Q: What does PET-OMat-S (machine-learned potential) give for Cd substituting for Mn in tetragonal MnFe2Al (space group No. 139) (1 in 8)?
A: The substitution energy E_sub is 2.24 eV.

Task: estimate the HSE06+D3(BJ) result for P substituting for S (site 1 of 4) in monoclinic In3GaSe2S2 (space group No. 6) (1 in 8) (remark: doubtful: it includes the strain energy of another functional's geometry).
Answer: substitution energy E_sub 2.21 eV

Q: What does PET-OMat-S (machine-learned potential) give for Al substituting for Ge in tetragonal dicobalt germanide (Co2Ge) (space group No. 129) (1 in 8)?
A: The substitution energy E_sub is -0.08 eV.

Q: What does PBEsol give for Cu substituting for Au in tetragonal Pd2AuGa2 (space group No. 127) (1 in 6)?
A: The substitution energy E_sub is 0.42 eV.

Task: estimate the HSE06 result for Zn substituting for Al (site 4 of 5) in orthorhombic Ca2AgAl7 (space group No. 21) (1 in 21).
Answer: substitution energy E_sub -0.15 eV

Task: estimate the MACE-MPA-0+D3(BJ) (machine-learned potential) result for Pt substituting for Sn in 2H-stannic sulfide (1 in 9).
Answer: substitution energy E_sub 0.26 eV

Task: estimate the SOGGA result for Pt substituting for vanadium in Cu3Au-type VIr3 (1 in 8).
Answer: substitution energy E_sub 2.49 eV

Q: What does r2SCAN give for V substituting for Ta in Ta2Pd3 (space group I4/mmm) (1 in 10)?
A: The substitution energy E_sub is 0.20 eV.

Task: estimate the r2SCAN result for Sb substituting for Si (site 4 of 7) in monoclinic Si7C3 (space group No. 8) (1 in 21).
Answer: substitution energy E_sub 1.59 eV

Q: What does PBEsol give for F substituting for N (site 4 of 5) in triclinic Ti6Cr2C3N5 (space group No. 1) (1 in 10)?
A: The substitution energy E_sub is -0.50 eV.

Q: What does PBEsol give for Cd substituting for In in rhombohedral Ag6InAl (space group No. 148) (1 in 4)?
A: The substitution energy E_sub is 0.10 eV.

Task: estimate the PBEsol result for Mg substituting for Ta in CuAl2-type Ta2Ni (space group I4/mcm) (1 in 16).
Answer: substitution energy E_sub 1.19 eV